compound	symmetry	case	theory	surface IP [eV]
PaCs$_2$F$_7$	C2/c	(001) face, terminated by F over F and Cs, from the bulk band edges	r²SCAN	8.2